Calculated properties

Q: What does r2SCAN give for Co4Fe9Si3 in No. 225?
A: The total spin moment is 27.55 μB per formula unit.

Task: estimate the r2SCAN+rVV10 result for MnS6Ti3 in No. 148.
Answer: total spin moment 3.25 μB per formula unit

Task: estimate the r2SCAN+rVV10 result for Sr4P in Pm-3m.
Answer: total spin moment 1.11 μB per formula unit

Q: What does r2SCAN give for Sc2CrRu5B2 in P4/mbm?
A: The total spin moment is 0.00 μB per formula unit.

Task: estimate the PBE result for AgBiCl6Cs2 double perovskite.
Answer: total spin moment 0.00 μB per formula unit

Q: What does r2SCAN give for K3O4V in No. 198?
A: The total spin moment is 0.00 μB per formula unit.

Q: What does PBE give for CaGdAlO4 in I4mm?
A: The total spin moment is 0.00 μB per formula unit.

Task: estimate the r2SCAN result for Li2Mg2GeO5 in Cmc21.
Answer: total spin moment 0.00 μB per formula unit

Task: estimate the r2SCAN+rVV10 result for VSeI in I-4m2.
Answer: total spin moment 0.00 μB per formula unit

Task: estimate the HSE06 result for LaPdBi in F-43m.
Answer: total spin moment 0.00 μB per formula unit

Q: What does r2SCAN+U give for AgMn4O8 in No. 87?
A: The total spin moment is 13.0 μB per formula unit.

Task: estimate the TASK result for Mn4PdPt in No. 38 (remark: another spin order may be lower).
Answer: total spin moment 15.87 μB per formula unit

Q: What does HSE06 give for Cu2Se4W in No. 121?
A: The total spin moment is 0.00 μB per formula unit.

Task: estimate the r2SCAN result for B2DyRu in No. 62 (remark: 4f moments left out).
Answer: total spin moment 0.00 μB per formula unit

Task: estimate the r2SCAN result for AlHf4Si in No. 124.
Answer: total spin moment 0.00 μB per formula unit

Q: What does r2SCAN give for Hf4N3Se2 in R-3m?
A: The total spin moment is 0.00 μB per formula unit.

Task: estimate the PBEsol result for corundum-type O3V2 in No. 167 (remark: other calculations of this phase find no net moment).
Answer: total spin moment 2.17 μB per formula unit

Task: estimate the r2SCAN+U result for Mn2InUO6 in R3.
Answer: total spin moment 1.0 μB per formula unit

Q: What does r2SCAN+rVV10 give for BaGa2SiTe6 in I222?
A: The total spin moment is 0.00 μB per formula unit.

Task: estimate the r2SCAN+rVV10 result for Br4CsCuK in No. 11.
Answer: total spin moment 0.00 μB per formula unit

Q: What does r2SCAN give for NbO4V in No. 119 (remark: another spin order may be lower)?
A: The total spin moment is 1.97 μB per formula unit.

Q: What does r2SCAN give for F6MoSr in No. 12 (remark: doubtful: it relaxed to a cell whose proportions differ from the given one's by over 8%; other calculations of this phase find no net moment)?
A: The total spin moment is 2.0 μB per formula unit.

Task: estimate the PBEsol result for Co2IrNi3Ga2 in P-4m2 (remark: another spin order may be lower).
Answer: total spin moment 4.21 μB per formula unit

Q: What does r2SCAN+rVV10 give for As2CdN2Th2Zn in No. 10?
A: The total spin moment is 0.00 μB per formula unit.

Task: estimate the r2SCAN result for O13Ta2Ti4 in No. 12.
Answer: total spin moment 0.00 μB per formula unit

Task: estimate the r2SCAN+D4 result for Br4O3S2 in No. 2.
Answer: total spin moment 0.00 μB per formula unit

Q: What does r2SCAN give for Pb9Rb4 in No. 107?
A: The total spin moment is 0.00 μB per formula unit.

Task: estimate the BLYP result for Sr4IrRuO8 in Cmmm (remark: another spin order may be lower).
Answer: total spin moment 2.34 μB per formula unit

Task: estimate the r2SCAN result for GaMg2Ni2 in No. 15.
Answer: total spin moment 0.00 μB per formula unit

Q: What does r2SCAN+U give for MnO9P3 in No. 9?
A: The total spin moment is 4.00 μB per formula unit.

Q: What does r2SCAN+rVV10 give for Cl2TeTl4 in No. 122?
A: The total spin moment is 0.00 μB per formula unit.

Task: estimate the PBEsol result for wurtzite MnN (remark: other calculations of this phase find no net moment).
Answer: total spin moment 1.25 μB per formula unit